DFT results

SiO₂ (space group Cc) was studied in r²SCAN, where its isochoric specific heat at 298 K equals 0.736 J/(g K).
TiCo4Ir (space group F-43m) was studied in r²SCAN, where its site moments (Ti) equals -0.65 μB, its site moments (Co) equals 1.90 μB and its site moments (Ir) equals 0.65 μB.
ThBiNTe₂ (space group P4/nmm) was studied in r2SCAN+rVV10, where its energy above hull equals 67 meV/atom, its cohesive energy equals 4.86 eV/atom, its density equals 8.20 g/cm³ and its formation energy with spin-orbit coupling equals -1.091 eV/atom.
Within HSE06, Mg on In's site in Ca3InP3 (space group Pnma) is found to have a transition level above valence band (0/-1) of 0.02 eV and a transition level below conduction band (0/-1) of 1.66 eV.
Ga₃Co₄Ge (space group R3) was studied in r²SCAN, where its volume equals 12 Å³ per atom.
Within r2SCAN+rVV10, the Sb₂TeSe₂ (0001) [R3m]/InAs (111)A [F4̄3m] interface is found to have a work of separation of 0.42 J/m² and a shortest distance across of 3.13 Å.
Within r²SCAN, GaPdU (space group P6̄2m) is found to have a net magnetic moment of 0.0 μB per atom.
CrF₅ (space group P2₁2₁2₁) was studied in HSE06, where its computed least direct gap equals 3.17 eV.
Within r²SCAN, CaCu5-type Ir₅Th is found to have a mean Bader charge (Th) of 2.07 e and a mean Bader charge (Ir) of -0.41 e.
MnCrWNb (space group F4̄3m) was studied in r²SCAN, where its volume equals 14 Å³ per atom.
Within HSE06 + SOC, electrons in CdO (space group F4̄3m) is found to have a Seebeck coefficient at 300 K (doping 1e+18 per cm³) of -257 μV/K, a Seebeck coefficient at 300 K (doping 1e+19 per cm³) of -97 μV/K and a Seebeck coefficient at 300 K (doping 1e+20 per cm³) of -28 μV/K.
Al₄InCu₃La₂ (space group P4̄m2) was studied in r²SCAN, where its field gradient Vzz (La) equals 7.37 ×10²¹ V/m², its field gradient's asymmetry (La) equals 0.44, its quadrupole coupling size (La) equals 36.7 MHz, its highest NQR line (La) equals 7.71 MHz, its field gradient Vzz (In) equals -9.92 ×10²¹ V/m² and its field gradient's asymmetry (In) equals 0.00.
Zr on Sc's site in CsScMo2O8 (space group P-3m1) was studied in r2SCAN with HSE06 band edges (remark: further charges may be stable), where its zero phonon line (hole capture at charge 0) equals 3.94 eV, its relaxation energy (hole capture at charge 0) equals 1.05 eV, its mean phonon energy (hole capture at charge 0) equals 94 meV, its lower bound on the Huang Rhys factor (hole capture at charge 0) equals 11.2, its classical barrier to nonradiative capture (hole capture at charge 0) equals 1.98 eV and its emission peak if radiative (hole capture at charge 0) equals 2.89 eV.
Ti₃CuSr₄O₁₂ (space group Im3̄m) was studied in r²SCAN, where its formation energy equals -2.9 eV per atom.
C₈H₁₇N₃O₅ (space group P2₁) was studied in r2SCAN+rVV10, where its energy above hull equals 105 meV/atom, its cohesive energy equals 4.44 eV/atom and its density equals 1.43 g/cm³.
S vacancy in orthorhombic GeS2 (space group Fdd2) (site 16b at 0.06 0.37 0.82, in the growth that favours it most) was studied in r2SCAN+rVV10 with HSE06 band edges, where its formation energy with Fermi level at valence band top (charge +2) equals -0.83 eV, its formation energy with Fermi level at valence band top (charge +1) equals 0.57 eV, its formation energy with Fermi level at valence band top (charge 0) equals 0.95 eV, its formation energy with Fermi level at valence band top (charge -1) equals 3.38 eV and its formation energy with Fermi level at valence band top (charge -2) equals 6.17 eV.
Within r²SCAN, In₂Au₂La (space group I4/mmm) is found to have a states at Fermi level with spin-orbit coupling of 0.49 per eV per atom.
A (110) slab of Cu₂HfSc₃ (space group P4/mmm) (9.0 Å thick film) was studied in r²SCAN, where its work function equals 3.4 eV.
Within r²SCAN, the H–F complex (Hᵢ–F_O) in HfSiO₄ (space group I4₁/amd) (remark: the host may rearrange around F_O–H_i(-2)) is found to have a metastable transition level above valence band (-1/-2) of 5.10 eV and a metastable transition level above valence band (-2/-3) of 6.24 eV.
Holes in ordered Hg₀.₅Cd₀.₅S (space group P4̄m2) was studied in HSE06 + SOC, where its Seebeck coefficient at 900 K (doping 1e+18 per cm³) equals 721 μV/K, its Seebeck coefficient at 900 K (doping 1e+19 per cm³) equals 526 μV/K, its Seebeck coefficient at 900 K (doping 1e+20 per cm³) equals 329 μV/K and its Seebeck coefficient at 900 K (doping 1e+21 per cm³) equals 148 μV/K.
Within r²SCAN, DyHg2 (space group P6/mmm) is found to have a reflectance (450 nm) of 45 %, a reflectance (550 nm) of 52 %, a reflectance (633 nm) of 56 % and a reflectance (650 nm) of 56 %.
Within HSE06, Cu₃PbS₂Se₂ (space group Fmm2) is found to have a volume of 22 Å³ per atom.
Li₂K₂SeS (space group Imma) was studied in LDA, where its transverse speed of sound in a polycrystal equals 2.675 km/s and its elastic Debye temperature equals 319.8 K.
Within r²SCAN, Ba₅Bi₂O₁₁ (space group C2) (remark: has imaginary modes) is found to have a most imaginary phonon frequency of -29 cm-1 and a highest phonon frequency of 848 cm-1.